Calculated properties

Task: estimate the the study of doping limits (r2SCAN, against HSE06's band edges) result for Ba$_6$Ca$_2$HgO$_{18}$Se$_3$ in Immm, No. 71.
Answer: p-type doping limit above the valence-band top 1.54 eV, n-type doping limit below the conduction-band bottom 0.98 eV and lower doping limit 0.98 eV